First-principles data

With DFT (r2SCAN), we obtain for the O 1s core level of VO2 in P4/ncc (reference: IrO2, in space group 136) an initial-state term of the binding energy shift ΔEB of -1.05 eV.